Task: estimate the r2SCAN+U result for NiCo2ReO6 (space group R3).
Answer: total magnetic moment per atom 0.30 μB/atom

Task: estimate the linear response in PBEsol result for PbThTe (space group I4/mmm).
Answer: dimensionless e-ph coupling constant 0.26

Q: What does r2SCAN give for Ac2O2Te (space group P-3m1, trigonal)?
A: The total magnetic moment per atom is 0.00 μB/atom.

Q: What does PET-MAD-S 1.6 (machine-learned potential) give for Ir2RhPt (space group P4mm, tetragonal)?
A: The arithmetic mean of the Voigt and Reuss shear moduli is 145.1 GPa, the modulus of elasticity (Hill average) is 366.6 GPa, the C11 is 473.7 GPa, the C12 is 133.3 GPa, the C13 is 174.6 GPa and the C33 is 415.4 GPa.

Q: What does r2SCAN give for a neutral Lu-on-Al antisite (12-fold site) in LuThAl6 (space group P-6m2) (24-atom cell)?
A: The density of states within about 0.4 eV of the Fermi energy is 0.376 states/eV per atom.

Task: estimate the rev-vdW-DF2 result for K2MgH4 (space group I4/mmm, tetragonal).
Answer: ΔE_f -0.33 eV atom⁻¹

Task: estimate the r2SCAN+U+rVV10 result for Mn12F23 (space group Cmmm, orthorhombic).
Answer: ρ_calc 3.90 g/cc and decomposition energy ΔE_d (compound minus competing phases) 41 meV atom⁻¹

Task: estimate the r2SCAN result for ZrNb7 (space group R-3m, rhombohedral).
Answer: ρ_calc 8.29 g/cc, decomposition energy ΔE_d (compound minus competing phases) 42 meV atom⁻¹, cohesive energy (E_coh) 6.30 eV atom⁻¹ and total DOS at the Fermi energy 1.41 per eV per atom

Q: What does r2SCAN+U+rVV10 give for vanadium(III) oxide hydroxide (space group Pc, monoclinic)?
A: The largest site-resolved magnetic moment is 1.49 μB, the μ_0M is 0.00 T and the E(lowest non-FM order) − E(FM) is -12 meV per magnetic atom.

Task: estimate the PBEsol result for Ni4GeSi3 (space group Pmm2).
Answer: density of states within about 0.4 eV of the Fermi energy 0.296 states/eV per atom

Task: estimate the PBE result for sodium tellurate(VI) (space group C2/c, monoclinic).
Answer: ρ_calc 4.02 g/cc, decomposition energy ΔE_d (compound minus competing phases) 30 meV atom⁻¹ and cohesive energy (E_coh) 3.81 eV atom⁻¹
Measurements on Na2TeO4 (orthorhombic, Pbcn) find a density of 4.28 g/cm³ (measured density).

Task: estimate the PBE result for ZrNiGe (space group P6_3mc, hexagonal).
Answer: ρ_calc 7.64 g/cc, decomposition energy ΔE_d (compound minus competing phases) 11 meV atom⁻¹, cohesive energy (E_coh) 5.68 eV atom⁻¹ and total DOS at the Fermi energy 0.25 per eV per atom

Task: estimate the r2SCAN+rVV10 result for ordered InSe0.75S0.25 (space group P3m1, trigonal).
Answer: hole conductivity effective mass (directional harmonic mean) 0.250 m_0, arithmetic mean of the Voigt and Reuss shear moduli 15.54 GPa, modulus of elasticity (Hill average) 39.50 GPa, C11 72.54 GPa and C12 24.73 GPa

Q: What does PBEsol give for Ag2Li4BiSb (space group P4/nmm) (-0.5% uniaxial strain along [100])?
A: The calculated band-gap energy is 0.00 eV.

Q: What does HSE06@PBE give for HT-clinoenstatite magnesium metasilicate?
A: The calculated E_g^dir is 6.673 eV.
In experiments on MgSiO3 (enstatite, Pbca), the band gap is 8.8 eV (300 K, normal-incidence specular reflectance).

Q: What does r2SCAN with the coupling to phonons give for SrRhH3 (space group Pm-3m)?
A: The electronic heat capacity coefficient γ_el (r2SCAN functional) is 2.56 mJ/(mol K²).

Q: What does optB88-vdW give for SnSi3 (space group P-4m2) (+1.5% biaxial strain in the (001) plane)?
A: The calculated band-gap energy is 0.48 eV.

Task: estimate the PBE result for Li2Mg4PtNi (space group R-3m, rhombohedral).
Answer: density of states within about 0.4 eV of the Fermi energy 0.407 states/eV per atom

Task: estimate the HSE06 result for ordered Hf0.25Ti0.75O2 (space group P-4m2, tetragonal).
Answer: total magnetic moment per atom 0.00 μB/atom

Task: estimate the r2SCAN result for MgIn2Zr2S8 (space group Imm2, orthorhombic).
Answer: ΔE_f -1.34 eV atom⁻¹

Q: What does the Wannier-Mott model (on r2SCAN's masses and permittivity) give for CsRb2P (space group Fm-3m, cubic)?
A: The Wannier-Mott exciton binding energy is 0.056 eV and the exciton Bohr radius (Wannier-Mott model) is 20.9 Å.

Task: estimate the PET-OMAD-S (machine-learned potential) result for BeTe (space group F-43m).
Answer: average lattice thermal conductivity at 300 K 88.47 W/m·K and isotropic average of the lattice thermal conductivity tensor at 300 K in the absence of isotopic disorder 170.8 W/m·K

Task: estimate the HSE06 result for orthorhombic ZnGeN2 (space group Pna21).
Answer: calculated band-gap energy 3.25 eV
As measured, it has a band gap of 3.3 eV (orthorhombic).

Task: estimate the PET-OMAD-S (machine-learned potential) result for ordered Si0.5Ge0.5O2 (space group I4_1md, tetragonal).
Answer: K_0 253 GPa